Computed values

r2SCAN+U gives MgNi4O8 (R-3m) a vibrational entropy (50 K) of 5 J/(mol K), a vibrational entropy (100 K) of 27 J/(mol K), a vibrational entropy (200 K) of 95 J/(mol K), a vibrational entropy (298 K) of 170 J/(mol K), a vibrational entropy (600 K) of 354 J/(mol K) and a vibrational entropy (1000 K) of 508 J/(mol K).
DFT-r2SCAN gives lanthanum silver oxysulfide (LaAgOS) (P4bm) a vibrational entropy (50 K) of 20.4 J/(mol K), a vibrational entropy (100 K) of 51.6 J/(mol K), a vibrational entropy (200 K) of 100.8 J/(mol K), a vibrational entropy (298 K) of 135.6 J/(mol K), a vibrational entropy (600 K) of 201.6 J/(mol K) and a vibrational entropy (1000 K) of 251.6 J/(mol K).
DFT-r2SCAN predicts that SnCuY3S7 (P63) has a vibrational entropy (50 K) of 41 J/(mol K), a vibrational entropy (100 K) of 122 J/(mol K), a vibrational entropy (200 K) of 269 J/(mol K), a vibrational entropy (298 K) of 373 J/(mol K), a vibrational entropy (600 K) of 572 J/(mol K) and a vibrational entropy (1000 K) of 722 J/(mol K).
r2SCAN+rVV10 gives Mn3Cs2Se4 (Ibam) a vibrational entropy (50 K) of 66.6 J/(mol K), a vibrational entropy (100 K) of 160.2 J/(mol K), a vibrational entropy (200 K) of 291.6 J/(mol K), a vibrational entropy (298 K) of 375.3 J/(mol K), a vibrational entropy (600 K) of 529.2 J/(mol K) and a vibrational entropy (1000 K) of 643.5 J/(mol K).
r2SCAN+U gives FeMn2F6 (P42/mnm) a vibrational entropy (50 K) of 17.1 J/(mol K), a vibrational entropy (100 K) of 63.9 J/(mol K), a vibrational entropy (200 K) of 159.3 J/(mol K), a vibrational entropy (298 K) of 233.1 J/(mol K), a vibrational entropy (600 K) of 378.9 J/(mol K) and a vibrational entropy (1000 K) of 490.5 J/(mol K).
r2SCAN+rVV10 gives Ba2CaIn2P4 (C2/m) a vibrational entropy (50 K) of 44.1 J/(mol K), a vibrational entropy (100 K) of 120.6 J/(mol K), a vibrational entropy (200 K) of 241.2 J/(mol K), a vibrational entropy (298 K) of 322.2 J/(mol K), a vibrational entropy (600 K) of 474.3 J/(mol K) and a vibrational entropy (1000 K) of 587.7 J/(mol K).
DFT-r2SCAN gives Ga7BN8 (Cm) a vibrational entropy (50 K) of 8 J/(mol K), a vibrational entropy (100 K) of 45 J/(mol K), a vibrational entropy (200 K) of 142 J/(mol K), a vibrational entropy (298 K) of 235 J/(mol K), a vibrational entropy (600 K) of 458 J/(mol K) and a vibrational entropy (1000 K) of 646 J/(mol K).
DFT-r2SCAN gives ZrK2Ge2O7 (C2/c) a vibrational entropy (50 K) of 23 J/(mol K), a vibrational entropy (100 K) of 78 J/(mol K), a vibrational entropy (200 K) of 185 J/(mol K), a vibrational entropy (298 K) of 270 J/(mol K), a vibrational entropy (600 K) of 449 J/(mol K) and a vibrational entropy (1000 K) of 594 J/(mol K).
DFT-r2SCAN gives Bi2DyO4I (P4/mmm) a vibrational entropy (50 K) of 32.0 J/(mol K), a vibrational entropy (100 K) of 85.6 J/(mol K), a vibrational entropy (200 K) of 172.0 J/(mol K), a vibrational entropy (298 K) of 236.0 J/(mol K), a vibrational entropy (600 K) of 364.8 J/(mol K) and a vibrational entropy (1000 K) of 464.0 J/(mol K).
r2SCAN+rVV10 gives InSnTe3 (C2/m) a vibrational entropy (50 K) of 56.5 J/(mol K), a vibrational entropy (100 K) of 120.5 J/(mol K), a vibrational entropy (200 K) of 200.0 J/(mol K), a vibrational entropy (298 K) of 248.5 J/(mol K), a vibrational entropy (600 K) of 334.5 J/(mol K) and a vibrational entropy (1000 K) of 398.5 J/(mol K).
DFT-r2SCAN gives Mg3Ag5F12 (P-62m) a vibrational entropy (50 K) of 82 J/(mol K), a vibrational entropy (100 K) of 208 J/(mol K), a vibrational entropy (200 K) of 432 J/(mol K), a vibrational entropy (298 K) of 600 J/(mol K), a vibrational entropy (600 K) of 926 J/(mol K) and a vibrational entropy (1000 K) of 1176 J/(mol K).
DFT-r2SCAN predicts that BeMgS2 (Cm) has a vibrational entropy (50 K) of 4.0 J/(mol K), a vibrational entropy (100 K) of 17.6 J/(mol K), a vibrational entropy (200 K) of 51.6 J/(mol K), a vibrational entropy (298 K) of 81.2 J/(mol K), a vibrational entropy (600 K) of 143.6 J/(mol K) and a vibrational entropy (1000 K) of 192.8 J/(mol K).